Calculated properties

* SrIr3B2 (P6/mmm): DFT-r2SCAN volume of the unit cell (6 atoms) 82.20 Å³
* HfPtTe4 (C2/m): rev-vdW-DF2 unit cell volume (12 atoms) 345.0 Å³, volume per atom 28.75 Å³
* Co5As (Cmmm): DFT-HSE06 (remark: doubtful: the cell isn't fully relaxed) unit-cell volume 145.2 Å³, number of formula units Z 2, volume per atom 12.10 Å³
* Sc2RhPd (Fm-3m): DFT (LDA) unit cell volume 260.0 Å³, number of atoms in the cell 16